DFT results

RuMoN2 (space group P-6m2) by DFT-PBE => unit cell volume (4 atoms) 41.00 Å³
Cs₅AsP₄Se₁₂ (space group P4₂/m) by r2SCAN+rVV10 => unit cell volume 1445 Å³, number of formula units Z 2
MnS2 (space group P21/m) by r2SCAN+rVV10 => volume of the unit cell (Z = 2) 110.9 Å³
ScNbZn4 (space group F-43m) by DFT-PBEsol => cell volume V (Z = 4) 367.6 Å³
Ca₂ScAsS₂ (space group I4/mmm) by r2SCAN+rVV10 => cell volume 1837 Å³, number of atoms in the cell 84
gallium sesquitelluride (space group Imm2) by DFT (LDA) => unit-cell volume 294.1 Å³, number of formula units Z 2
LiMoO2(AsO4) (space group Pna21) by DFT-r2SCAN => unit-cell volume (36 atoms) 410.8 Å³
WLi6 (space group Fm-3m) by DFT-PBEsol (remark: doubtful: a missing or small moment may come from starting with too little spin, or none) => unit-cell volume 510.8 Å³, number of atoms in the cell 28, volume per atom 18.24 Å³